DFT results

Mg2CdZnO4 (space group P4mm) | BLYP | lowest zone-center optical phonon frequency (negative if imaginary): 75.11 cm⁻¹
Co6Li2CdSi3 (space group Cmmm) | r2SCAN meta-GGA | lowest zone-center optical phonon frequency (negative if imaginary): 127.6 cm⁻¹
PuIn2 (space group Fd-3m) | r2SCAN meta-GGA (remark: doubtful) | lowest zone-center optical phonon frequency (negative if imaginary): 48.24 cm⁻¹
KAuCl2 (space group R-3m) | PET-OMat-S (machine-learned potential) | lowest zone-center optical phonon frequency (negative if imaginary): 73.54 cm⁻¹
WO3 (space group P-421m), -1.5% biaxial strain in the (100) plane | PET-OMat-S (machine-learned potential) (remark: doubtful) | lowest zone-center optical phonon frequency (negative if imaginary): 37.99 cm⁻¹
W5Mo (space group P4/mmm) | r2SCAN meta-GGA | lowest zone-center optical phonon frequency (negative if imaginary): 95.53 cm⁻¹
cubic AlAs, +2% biaxial strain in the (111) plane, other dimensions held | PBEsol+D4 | lowest zone-center optical phonon frequency (negative if imaginary): 342.1 cm⁻¹ | ε_∞ (isotropic average): 9.675 | direction-averaged n(0): 3.110 | extraordinary minus ordinary refractive index: -0.028 [measured: unstrained AlAs (F-43m): electronic permittivity 8.16 (300 K), refractive index 2.95 (at 850 nm)]
SnSb2Te4 (space group R-3m), +2.4% biaxial strain in the (0001) plane | BEEF-vdW | lowest zone-center optical phonon frequency (negative if imaginary): -25.35 cm⁻¹